Formula  Space group  Case  experiment  Theory  Result
CoGe₂ (cobalt digermanide)  Pnnm  in the IrGe₂ lattice  -  PBEsol+DMFT  electronic heat capacity coefficient γ 8.046 mJ/(mol K²)
Sr1 Y3  P6̄m2  -  -  r2SCAN meta-GGA  energy above hull 101 meV/atom; cohesive energy 3.44 eV/atom; states at Fermi level 0.82 per eV per atom; unenhanced Sommerfeld coefficient 7.72 mJ/(mol K²); density 3.94 g/cm³
Ga1 Hf2 Mn3  R3̄m  -  -  PBEsol+DMFT  electronic heat capacity coefficient γ 23.502 mJ/(mol K²)
C1 Cr6 N2  P3̄1m  -  -  r2SCAN meta-GGA  energy above hull 93 meV/atom; cohesive energy 4.53 eV/atom; states at Fermi level 0.37 per eV per atom; unenhanced Sommerfeld coefficient 7.92 mJ/(mol K²); density 6.27 g/cm³
Ag2 Al3 Eu1  P6/mmm  -  -  r2SCAN meta-GGA  energy above hull 0.0 meV/atom; cohesive energy 3.46 eV/atom; states at Fermi level 0.39 per eV per atom; unenhanced Sommerfeld coefficient 5.52 mJ/(mol K²); density 6.34 g/cm³
Cu1 F4 Pd1  P2₁/c  -  -  r2SCAN+rVV10  vibrational entropy (50 K) 16.2 J/(mol K); vibrational entropy (100 K) 48.0 J/(mol K); vibrational entropy (200 K) 107.4 J/(mol K); vibrational entropy (298 K) 154.2 J/(mol K); vibrational entropy (600 K) 249.0 J/(mol K); vibrational entropy (1000 K) 323.4 J/(mol K)
zircon-type ScVO4  I41/amd  -  linear thermal expansion coefficient = 4.05 10⁻⁶/K (zircon, along a, 293 to 1473 K, high-temperature XRD)  PET-OMAD-S (machine-learned potential)  lowest optical phonon at the zone centre (negative if imaginary) 107.4 cm⁻¹; mean linear thermal expansion coefficient at 300 K 5.761 10⁻⁶/K; mean Grüneisen parameter at 300 K 0.991; heat capacity at constant pressure at 300 K 111.60 J/(mol K); entropy at 298.15 K 112.20 J/(mol K)
Ni2WAl  P-1  -  -  PET-MAD, harmonic, on a structure that the potential relaxed and DFT didn't  ratio of the lowest phonon gap's upper edge to its lower (1 if there is no gap) by a learned potential 1; zero-point energy by a learned potential 38.3 meV per atom; vibrational entropy at 298 K by a learned potential 113.2 J/(mol K)
K1 Mg1 P1  P4/nmm  -  -  r2SCAN meta-GGA  isochoric heat capacity (50 K) 17.4 J/(mol K); isochoric heat capacity (100 K) 42.0 J/(mol K); isochoric heat capacity (200 K) 62.7 J/(mol K); isochoric heat capacity (298 K) 68.7 J/(mol K); isochoric heat capacity (600 K) 73.2 J/(mol K); isochoric heat capacity (1000 K) 74.4 J/(mol K)
IrPt2Pd  P4/mmm  -  -  PBEsol+DMFT  electronic heat capacity coefficient γ 16.856 mJ/(mol K²)
MgV4S8  F-43m  (001) surface, 4.9 Å film  -  PBEsol+DMFT  electronic heat capacity coefficient γ 125.05 mJ/(mol K²)
La6Bi5Se  C2/m  -  -  r2SCAN+rVV10  energy above hull 5 meV/atom; cohesive energy 4.86 eV/atom; states at Fermi level 0.24 per eV per atom; unenhanced Sommerfeld coefficient 6.8 mJ/(mol K²); density 7.74 g/cm³; formation energy with spin-orbit coupling -1.450 eV/atom
Zr2BN  Cmcm  -  -  r2SCAN meta-GGA  energy above hull 45 meV/atom; cohesive energy 6.96 eV/atom; states at Fermi level 0.30 per eV per atom; unenhanced Sommerfeld coefficient 2.88 mJ/(mol K²); density 6.68 g/cm³
F6 Na1 Pu2  I4/mmm  -  -  r2SCAN meta-GGA  energy above hull 22 meV/atom; cohesive energy 5.17 eV/atom; states at Fermi level 0.63 per eV per atom; unenhanced Sommerfeld coefficient 13.41 mJ/(mol K²); density 7.52 g/cm³; formation energy with spin-orbit coupling -3.684 eV/atom
Co1 Ni3 Si2  P2₁/m  double counting: fixed, bands: r2scan, kelvin: 600  -  r2SCAN+DMFT at 600 K with a fixed double counting  magnetic ions' share of the states at the poorer edge of the gap by DMFT, taken as 0 if there is no gap or a wide band sets it 0.00 %; electronic heat capacity coefficient by DMFT 5.4 mJ/(mol K²)
Fe1 Ni1 P1  P6̄2m  in the FeNiAs lattice  -  PBEsol+DMFT  electronic heat capacity coefficient γ 48.00 mJ/(mol K²)